FeVSe2 (P-4m2)
functional: r2SCAN+rVV10
phonon free energy at 50 K: 33 meV per atom
phonon free energy at 100 K: 30 meV per atom
phonon free energy at 200 K: 11 meV per atom
phonon free energy at 298 K: -18 meV per atom
phonon free energy at 600 K: -148 meV per atom
phonon free energy at 1000 K: -381 meV per atom

Ti3CTe (Pnma)
functional: r2SCAN+rVV10
ΔEf: -0.8 eV per atom

K2TlZn2F7 (I4/mmm)
functional: r2SCAN
energy above the convex hull: 22 meV per atom
cohesive energy (E_coh): 3.73 eV per atom
ρ_calc: 5.11 g cm⁻³
formation energy with SOC: -2.639 eV per atom

Sn3Mg2Se2Te3 (Immm), +1.5% biaxial strain in the (001) plane
functional: r2SCAN+rVV10
computed bandgap energy: 0.6 eV

SrY2Pd3 (P4/mmm)
functional: r2SCAN
real part of the dielectric function at 633 nm: -7.1
ε2 at 633 nm: 11

Y4Ge (I41/amd)
functional: r2SCAN
ρ_calc: 4.59 g cm⁻³
signed distance to the hull of all other phases (positive above): 175 meV per atom
cohesive energy (E_coh): 4.39 eV per atom
density of states at the Fermi energy: 0.93 per eV per atom

Cs3Mo4O4(PO4)3 (P1)
functional: HSE06
maximum magnitude of the atomic-sphere moment μ(Mo): 1.63 μ_B

AlCrTaO6 (P42nm)
functional: HSE06
computed bandgap energy: 1.7 eV

Ba3AlN3 (P21/c)
functional: r2SCAN
average Bader volume per Ba atom: 25.1 Å3
average Bader volume per Al atom: 4.3 Å3
average Bader volume per N atom: 19.4 Å3

Ta2VC2 (R-3m)
functional: r2SCAN
computed bandgap energy: 0.0 eV

Zr4Ni (P-1)
functional: r2SCAN
EFG Vzz (Ni): 5.85 ×10²¹ V/m²
ηQ(Ni): 0.39
Ni quadrupolar coupling constant CQ (absolute value): 22.9 MHz
highest nuclear quadrupole resonance frequency of nickel: 11.7 MHz

CH2N5Rb (Pnma)
functional: r2SCAN+rVV10
me* along a: 6.0 m₀
me*[010]: 11 m₀
electron effective mass along the c axis: 17 m₀

Si, Au–C defect pair (Au_{Si}–C_{i})
functional: r2SCAN
remark: Au_Si–C_i(-1) can rearrange into a lower defect; Au_Si–C_i can rearrange into a lower defect
binding energy (energy released on pairing) for Au_{Si}[-1] + C_{i}[0] ⇌ (Au_{Si}–C_{i})[-1]: 1.50 eV

YGaO3 (C2/c)
functional: r2SCAN
average phonon frequency of the Y atoms: 185 1/cm
average phonon frequency of the Ga atoms: 250 1/cm
average phonon frequency of the O atoms: 438 1/cm

P-4m2 InGaP2(100) [zincblende (110)] on C2/m Ga2O3(100)
functional: r2SCAN+rVV10 with HSE06 band edges
VBM of InGaP2 relative to Ga2O3: 2.57 eV
CBM of InGaP2 relative to Ga2O3: 0.18 eV

KLiPdCl6 (P312), -2.4% biaxial strain in the (11-20) plane, other dimensions held
functional: r2SCAN
remark: without LO-TO splitting
maximum zone-center phonon frequency (no LO-TO splitting): 353 1/cm

Mn2AlB2 MAB phase, +1% biaxial strain in the (001) plane
functional: PBEsol
frequency of the lowest Γ-point optical mode (negative values denote imaginary frequencies): 216.2 1/cm

tetragonal TaAs(103)/cubic CdF2(110) stack, coincidence cell 3
functional: r2SCAN+rVV10
remark: this method failed a lab check: work of separation
ideal work of separation: 1.05 J m⁻²

ordered Hf1.5Zr1.5Al (R32)
functional: r2SCAN
ρλ along the worst axis: 16.2 ×10⁻¹⁶ Ω m²
transport spin polarisation: 6 %

amorphous Ta0.59Al0.18Zr0.18Si0.05O2.205
functional: r2SCAN+rVV10
remark: a learned potential made the glass; this method failed its lab check; its conductivities tend to be low
diffuson thermal conductivity (Allen-Feldman) at 300 K: 0.742 W m⁻¹ K⁻¹
300 K thermal diffusivity: 0.330 mm²/s

clinopyroxene CaCoSi2O6
functional: r2SCAN+U
energy above the convex hull: 0.0 meV per atom
ρ_calc: 3.75 g cm⁻³

Nb2Ni2SiGe (Imma)
functional: TM
D(E) averaged from about 0.4 eV below to about 0.4 eV above EF: 0.708 states/eV per atom
E_mix (ref. NbNiSi and NbNiGe, both P4/nmm): 3.341 meV per atom

Rb2AgInF6 (Fm-3m)
functional: r2SCAN
energy above the convex hull: 0.0 meV per atom
cohesive energy (E_coh): 3.82 eV per atom
ρ_calc: 4.75 g cm⁻³

Sc5Mg2RhPt2 (P4/mbm)
functional: r2SCAN
CIE L*: 78
redness (a*): 0.00
b*: 5
CIELAB chroma: 5